Computed values

Calculations on Ti4PAsBiSb in P2/m (+3% biaxial strain in the (001) plane) with MACE-MPA-0 (machine-learned potential) yield a lowest q = 0 optical phonon frequency ν$_{opt}$ (minus sign if imaginary) of 56.79 cm^-1.